Calculated properties

[HSE06] cubic Ba2SrSc in F-43m: theoretical band-gap energy = 0.00 eV